As1 Be1 P1 Si1 (Cc) | r2SCAN | volume V at T = 300 K: 17.93 A^3/atom | crystal density (300 K): 3.31 g cm⁻³ | static bulk modulus B0: 92 GPa | modulus of hydrostatic compression at a temperature of 0 K: 90 GPa | modulus of hydrostatic compression at a temperature of 300 K: 89 GPa | Cp at 300 K: 78.8 J/(mol K)
Co4 Ni2 Pt1 (Cm) | PBEsol+DMFT | electronic specific heat coefficient Cel/T: 132.51 mJ/(mol K²)
Mn1 Ni1 Np2 S5 (Cmc2_1) | r2SCAN | energy above the hull (EAH): 53 meV per atom | cohesive energy per atom: 5.01 eV/atom | Fermi-level density of states: 0.30 per eV per atom | Sommerfeld parameter γ from the bare DOS at EF: 6.30 mJ/(mol K²) | ρ: 7.12 g cm⁻³ | formation energy per atom including spin-orbit coupling: -1.465 eV/atom
a-Si10Sb14Te61Se15 (at.%) | r2SCAN+rVV10 (remark: a learned potential made the glass) | S_vib(300 K): 5.66 k_B per atom | zero-point energy: 22.2 meV per atom
Hf3 Ni1 O1 (Cmcm), on the lattice of Hf3NiN | PBEsol+DMFT | electronic specific heat coefficient Cel/T: 9.415 mJ/(mol K²)
VRh5Pt6 (Immm) | r2SCAN | energy above the hull (EAH): 40 meV per atom | cohesive energy per atom: 5.69 eV/atom | Fermi-level density of states: 1.20 per eV per atom | Sommerfeld parameter γ from the bare DOS at EF: 34.0 mJ/(mol K²) | ρ: 16.67 g cm⁻³ | formation energy per atom including spin-orbit coupling: -0.200 eV/atom
Ga1 Hf3 Mn2 (P4/mmm) | r2SCAN | energy above the hull (EAH): 142 meV per atom | cohesive energy per atom: 4.92 eV/atom | Fermi-level density of states: 0.49 per eV per atom | Sommerfeld parameter γ from the bare DOS at EF: 6.96 mJ/(mol K²) | ρ: 12 g cm⁻³ | formation energy per atom including spin-orbit coupling: -0.196 eV/atom
Al5 Cu4 Fe2 In3 (C2) | PBEsol+DMFT | electronic specific heat coefficient Cel/T: 34.40 mJ/(mol K²)
Ag1 Ca3 Cu8 (R3m) | r2SCAN | energy above the hull (EAH): 70 meV per atom | cohesive energy per atom: 3.43 eV/atom | Fermi-level density of states: 0.52 per eV per atom | Sommerfeld parameter γ from the bare DOS at EF: 14.8 mJ/(mol K²) | ρ: 6.37 g cm⁻³
B3 BeSe | r2SCAN, harmonic | ratio of upper to lower edge energy of the lowest-energy phonon gap with the r2SCAN meta-GGA (taken as 1 if gapless): 2 | vibrational zero-point energy at the r²SCAN level: 60.6 meV per atom | r2SCAN phonon entropy Sph(298 K): 42.8 J/(mol K)
Ni3 W1 (R-3m) | PBEsol+DMFT | electronic specific heat coefficient Cel/T: 30.116 mJ/(mol K²)
Ag2 Pd3 (R-3m) | r2SCAN | energy above the hull (EAH): 37 meV per atom | cohesive energy per atom: 3.63 eV/atom | Fermi-level density of states: 0.72 per eV per atom | Sommerfeld parameter γ from the bare DOS at EF: 8.45 mJ/(mol K²) | ρ: 11.27 g cm⁻³